lanthanum bismuth oxide La2Bi7O14 in P1, no. 1 | r2SCAN+rVV10 | energy of exfoliation 23.9 meV/Å^2 | exfoliation energy 45 meV per atom | work function difference ΔΦ between the two faces of the monolayer 0.31 eV
cadmium cobalt bromide Cd2CoBr6 in P-31m, no. 162 | r2SCAN+rVV10 | energy of exfoliation 12.9 meV/Å^2 | exfoliation energy without dispersion correction 1.96 meV/Å^2
potassium plutonium bromide KPuBr4 in C2/m, no. 12 | r2SCAN+rVV10 | energy of exfoliation 10.0 meV/Å^2 | exfoliation energy 62 meV per atom | monolayer ionization energy 5.99 eV | single-layer electron affinity 5.10 eV
AsS in Pbcn, no. 60 | r2SCAN+D4 | energy of exfoliation 23.9 meV/Å^2 | exfoliation energy without dispersion correction 10.76 meV/Å^2
Y(SH)2Cl in P21/m, no. 11 | r2SCAN+rVV10 | energy of exfoliation 19.5 meV/Å^2 | exfoliation energy 50 meV per atom | monolayer ionization energy 5.99 eV | single-layer electron affinity 3.10 eV | layer thickness d (between outermost atomic centres) 5.47 Å
TiHSeBr in R3m | r2SCAN+rVV10 | energy of exfoliation 21.1 meV/Å^2 | exfoliation energy 53 meV per atom | work function difference ΔΦ between the two faces of the monolayer 1.06 eV | layer thickness d (between outermost atomic centres) 3.51 Å
cobalt niobium telluride Co2NbTe6 in C2/m, no. 12 | r2SCAN+rVV10 | energy of exfoliation 25.4 meV/Å^2
BaAgSeBr in R-3m | r2SCAN+rVV10 | energy of exfoliation 12.2 meV/Å^2 | exfoliation energy 28 meV per atom | monolayer ionization energy 6.21 eV | single-layer electron affinity 4.22 eV | layer thickness d (between outermost atomic centres) 10.79 Å
silver hafnium chloride Ag2HfCl6 in P-31m, no. 162 | r2SCAN+rVV10 | energy of exfoliation 11.5 meV/Å^2 | exfoliation energy 49 meV per atom | exfoliation energy for a more favorable stacking order 12.3 meV/Å^2
Ba8AgAu3 in R-3m | r2SCAN+rVV10 | energy of exfoliation 29.4 meV/Å^2 | exfoliation energy 190 meV per atom | Fermi-level DOS of the isolated layer 0.61 per eV per atom | work function W of the 2D sheet 2.62 eV | layer thickness d (between outermost atomic centres) 3.44 Å
GeAs3 in R-3m, no. 166 | r2SCAN+rVV10 | energy of exfoliation 53.2 meV/Å^2 | exfoliation energy 321 meV per atom | Fermi-level DOS of the isolated layer 0.58 per eV per atom | work function W of the 2D sheet 4.84 eV | layer thickness d (between outermost atomic centres) 1.42 Å
4Hb-TaSe2 in P63/mmc | optB88-vdW | energy of exfoliation 28.48 meV/Å^2
silver tungsten sulfide Ag2WS4 in P-42m, no. 111 | r2SCAN+rVV10 | energy of exfoliation 14.7 meV/Å^2 | exfoliation energy 72 meV per atom | exfoliation energy for a more favorable stacking order 18.8 meV/Å^2
PdIBr4 in P-1, no. 2 | r2SCAN+rVV10 | energy of exfoliation 10.6 meV/Å^2 | exfoliation energy 42 meV per atom | exfoliation energy for a more favorable stacking order 11.8 meV/Å^2 | monolayer ionization energy 6.10 eV
HfBi intermetallic in Pmmn, no. 59 | r2SCAN+rVV10 | energy of exfoliation 29.0 meV/Å^2 | exfoliation energy 99 meV per atom | Fermi-level DOS of the isolated layer 0.34 per eV per atom | work function W of the 2D sheet 4.20 eV | layer thickness d (between outermost atomic centres) 4.75 Å
vanadium sulfide VS3 in P21/m, no. 11 | r2SCAN+rVV10 | energy of exfoliation 22.1 meV/Å^2 | exfoliation energy without dispersion correction 4.5 meV/Å^2